## stibnite antimony(III) sulfide [Pnma], V_Sb, 4c site (0.03, 0.25, 0.17)
r2SCAN+rVV10 with HSE06 band edges results
remark: further charges may be stable
zero-phonon line energy E_ZPL for capture of an electron by the defect with charge +3: 1.58 eV
relaxation energy for electron capture in charge state +3: 1.23 eV